{"formula": "NbCo5Ga4", "sg": "P4/mmm", "xc": "r²SCAN", "avg. Bader charge (Nb) [e]": 0.91, "avg. Bader charge (Co) [e]": -0.40, "avg. Bader charge (Ga) [e]": 0.28}
{"formula": "rhombohedral Cu4EuAs2", "sg": "R-3m", "xc": "r²SCAN", "avg. Bader charge (Eu) [e]": 1.35, "avg. Bader charge (Cu) [e]": 0.11, "avg. Bader charge (As) [e]": -0.89}
{"formula": "cubic AlRuNiMn", "sg": "F-43m", "xc": "r²SCAN", "avg. Bader charge (Mn) [e]": 0.67, "avg. Bader charge (Ni) [e]": -0.76, "avg. Bader charge (Ru) [e]": -1.76, "avg. Bader charge (Al) [e]": 1.86}
{"formula": "K3Mo2O6F3", "sg": "P63/mmc", "xc": "r²SCAN", "avg. Bader charge (K) [e]": 0.90, "avg. Bader charge (Mo) [e]": 2.76, "avg. Bader charge (O) [e]": -0.99, "avg. Bader charge (F) [e]": -0.77}
{"formula": "monoclinic CdCaI4", "sg": "C2/m", "xc": "r2SCAN+rVV10", "avg. Bader charge (Ca) [e]": 1.51, "avg. Bader charge (Cd) [e]": 0.91, "avg. Bader charge (I) [e]": -0.61}
{"formula": "monoclinic ZnMnSb", "sg": "P21/m", "xc": "r²SCAN", "avg. Bader charge (Mn) [e]": 0.49, "avg. Bader charge (Zn) [e]": 0.12, "avg. Bader charge (Sb) [e]": -0.61}
{"formula": "orthorhombic Ag5Pd6Mg", "sg": "Cmmm", "xc": "r²SCAN", "avg. Bader charge (Mg) [e]": 1.61, "avg. Bader charge (Pd) [e]": -0.31, "avg. Bader charge (Ag) [e]": 0.05}
{"formula": "rhombohedral Zn9Zr2Y", "sg": "R-3m", "xc": "r²SCAN", "avg. Bader charge (Y) [e]": 1.61, "avg. Bader charge (Zr) [e]": 1.20, "avg. Bader charge (Zn) [e]": -0.45}
{"formula": "CsBiZnTe3", "sg": "Cmcm", "xc": "r2SCAN+rVV10", "avg. Bader charge (Cs) [e]": 0.78, "avg. Bader charge (Bi) [e]": 0.89, "avg. Bader charge (Zn) [e]": 0.55, "avg. Bader charge (Te) [e]": -0.74}
{"formula": "tetragonal Au3NiLa2Ge4", "sg": "P-4m2", "xc": "r²SCAN", "avg. Bader charge (La) [e]": 1.63, "avg. Bader charge (Ni) [e]": -0.25, "avg. Bader charge (Au) [e]": -1.00, "avg. Bader charge (Ge) [e]": -0.01}
{"formula": "Sr2AcBiO6", "sg": "P21/c", "xc": "r²SCAN", "avg. Bader charge (Sr) [e]": 1.62, "avg. Bader charge (Bi) [e]": 2.57, "avg. Bader charge (Ac) [e]": 2.24, "avg. Bader charge (O) [e]": -1.34}
{"formula": "orthorhombic Bi5Y4Ca", "sg": "Immm", "xc": "r2SCAN+rVV10", "avg. Bader charge (Ca) [e]": 1.39, "avg. Bader charge (Y) [e]": 1.70, "avg. Bader charge (Bi) [e]": -1.64}
{"formula": "tetragonal GaMoTi", "sg": "I4/mmm", "xc": "r²SCAN", "avg. Bader charge (Ti) [e]": 1.28, "avg. Bader charge (Mo) [e]": -0.13, "avg. Bader charge (Ga) [e]": -1.16}
{"formula": "orthorhombic Al6Mn6Zr", "sg": "Imm2", "xc": "r²SCAN", "avg. Bader charge (Zr) [e]": 1.42, "avg. Bader charge (Mn) [e]": -0.68, "avg. Bader charge (Al) [e]": 0.45}
{"formula": "tetragonal InMg4Sr5", "sg": "P4/mmm", "xc": "r²SCAN", "avg. Bader charge (Sr) [e]": 1.17, "avg. Bader charge (Mg) [e]": -1.07, "avg. Bader charge (In) [e]": -1.55}
{"formula": "tetragonal CdRb2CsCl5", "sg": "I4/mcm", "xc": "r2SCAN+rVV10", "avg. Bader charge (Cs) [e]": 0.87, "avg. Bader charge (Rb) [e]": 0.86, "avg. Bader charge (Cd) [e]": 1.13, "avg. Bader charge (Cl) [e]": -0.75}
{"formula": "orthorhombic CaSr3Po4", "sg": "Cmmm", "xc": "r2SCAN+rVV10", "avg. Bader charge (Sr) [e]": 1.45, "avg. Bader charge (Ca) [e]": 1.47, "avg. Bader charge (Po) [e]": -1.46}
{"formula": "orthorhombic Ga2RhLa", "sg": "Cmmm", "xc": "r²SCAN", "avg. Bader charge (La) [e]": 1.54, "avg. Bader charge (Rh) [e]": -1.08, "avg. Bader charge (Ga) [e]": -0.23}
{"formula": "rhombohedral Ti3ZrSb4", "sg": "R3", "xc": "r²SCAN", "avg. Bader charge (Zr) [e]": 1.25, "avg. Bader charge (Ti) [e]": 1.14, "avg. Bader charge (Sb) [e]": -1.17}
{"formula": "triclinic Ir2Co7Fe", "sg": "P-1", "xc": "r²SCAN", "avg. Bader charge (Fe) [e]": 0.44, "avg. Bader charge (Co) [e]": 0.17, "avg. Bader charge (Ir) [e]": -0.82}
{"formula": "monoclinic Fe2LiP3O10", "sg": "P21/m", "xc": "r2SCAN+U", "avg. Bader charge (Li) [e]": 0.92, "avg. Bader charge (Fe) [e]": 1.56, "avg. Bader charge (P) [e]": 3.88, "avg. Bader charge (O) [e]": -1.57}
{"formula": "BaY2Se3", "sg": "P-3m1", "xc": "r2SCAN+rVV10", "avg. Bader charge (Ba) [e]": 1.23, "avg. Bader charge (Y) [e]": 1.75, "avg. Bader charge (Se) [e]": -1.58}
{"formula": "orthorhombic Pd3La4Ge", "sg": "Pmm2", "xc": "r²SCAN", "avg. Bader charge (La) [e]": 1.39, "avg. Bader charge (Pd) [e]": -1.37, "avg. Bader charge (Ge) [e]": -1.44}
{"formula": "tetragonal Au6Pd", "sg": "P4/mmm", "xc": "r²SCAN", "avg. Bader charge (Pd) [e]": 0.10, "avg. Bader charge (Au) [e]": -0.02}
{"formula": "orthorhombic Ru3ScY2", "sg": "Cmmm", "xc": "r²SCAN", "avg. Bader charge (Y) [e]": 1.48, "avg. Bader charge (Sc) [e]": 1.50, "avg. Bader charge (Ru) [e]": -1.49}
{"formula": "triclinic Au2RuLa8C", "sg": "P-1", "xc": "r²SCAN", "avg. Bader charge (La) [e]": 0.92, "avg. Bader charge (Ru) [e]": -1.86, "avg. Bader charge (Au) [e]": -1.75, "avg. Bader charge (C) [e]": -1.99}
{"formula": "CsCdI3", "sg": "C2/m", "xc": "r2SCAN+rVV10", "avg. Bader charge (Cs) [e]": 0.84, "avg. Bader charge (Cd) [e]": 0.81, "avg. Bader charge (I) [e]": -0.55}
{"formula": "orthorhombic Al5Ir2Ba", "sg": "Immm", "xc": "r²SCAN", "avg. Bader charge (Ba) [e]": 1.23, "avg. Bader charge (Ir) [e]": -4.75, "avg. Bader charge (Al) [e]": 1.65}
{"formula": "tetragonal ZnAuNb", "sg": "I4mm", "xc": "r²SCAN", "avg. Bader charge (Nb) [e]": 0.84, "avg. Bader charge (Au) [e]": -0.80, "avg. Bader charge (Zn) [e]": -0.04}
{"formula": "ZrZn7", "sg": "P4/mmm", "xc": "r²SCAN", "avg. Bader charge (Zr) [e]": 1.25, "avg. Bader charge (Zn) [e]": -0.18}
{"formula": "trigonal Bi2Na5K", "sg": "P3m1", "xc": "r2SCAN+rVV10", "avg. Bader charge (K) [e]": 0.69, "avg. Bader charge (Na) [e]": 0.77, "avg. Bader charge (Bi) [e]": -2.26}
{"formula": "orthorhombic InAu", "sg": "Pnma", "xc": "r²SCAN", "avg. Bader charge (Au) [e]": -0.75, "avg. Bader charge (In) [e]": 0.75}